Q: What does r2SCAN with HSE06 band edges give for a substitutional zirconium impurity at the scandium site (Zr_{Sc}) in ScYO2Se (space group P21/m) (remark: further charges may be stable)?
A: The unpaired-electron count n_unp at a net charge of +1 is 0.00 and the unpaired-electron count n_unp at a net charge of 0 is 1.

Q: What does r2SCAN with HSE06 band edges give for antisite silicon on the nitrogen sublattice (Si_{N}) in YSi3N5 (space group P212121) (Wyckoff position 4a (0.18, 0.7, 0.7)) (remark: further charges may be stable)?
A: The unpaired-electron count n_unp at a net charge of +3 is 0.00, the unpaired-electron count n_unp at a net charge of +2 is 1, the unpaired-electron count n_unp at a net charge of +1 is 0.00 and the unpaired-electron count n_unp at a net charge of -1 is 0.00.

Task: estimate the r2SCAN with HSE06 band edges result for a substitutional magnesium impurity at the scandium site (Mg_{Sc}) in cesium scandium molybdate (space group P-3m1) (remark: further charges may be stable).
Answer: unpaired-electron count n_unp at a net charge of 0 1 and unpaired-electron count n_unp at a net charge of -1 0.00

Q: What does r2SCAN with HSE06 band edges give for interstitial Cu in Cs4Mg3H10 (space group Cmce) (remark: further charges may be stable)?
A: The unpaired-electron count n_unp at a net charge of +3 is 0.00, the unpaired-electron count n_unp at a net charge of +2 is 1, the unpaired-electron count n_unp at a net charge of +1 is 0.00, the unpaired-electron count n_unp at a net charge of 0 is 1 and the unpaired-electron count n_unp at a net charge of -1 is 0.00.

Task: estimate the r2SCAN with HSE06 band edges result for Ge vacancy in Bi4Ge3O12 (space group I-43d).
Answer: unpaired-electron count n_unp at a net charge of +3 1, unpaired-electron count n_unp at a net charge of +1 1, unpaired-electron count n_unp at a net charge of 0 0.00, unpaired-electron count n_unp at a net charge of -1 1 and unpaired-electron count n_unp at a net charge of -2 0.00

Task: estimate the r2SCAN+rVV10 with HSE06 band edges result for F on Se's site in SiSeS (space group P21/c).
Answer: unpaired-electron count n_unp at a net charge of +1 0.00, unpaired-electron count n_unp at a net charge of 0 1 and unpaired-electron count n_unp at a net charge of -1 0.00

Task: estimate the r2SCAN with HSE06 band edges result for a substitutional beryllium impurity at the boron site (Be_{B}) in β-lithium boron nitride.
Answer: unpaired-electron count n_unp at a net charge of 0 1 and unpaired-electron count n_unp at a net charge of -1 0.00

Task: estimate the r2SCAN with HSE06 band edges result for a substitutional magnesium impurity at the gallium site (Mg_{Ga}) in GaBi25O39 (space group P1) (remark: further charges may be stable).
Answer: unpaired-electron count n_unp at a net charge of +2 1 and unpaired-electron count n_unp at a net charge of -1 0.00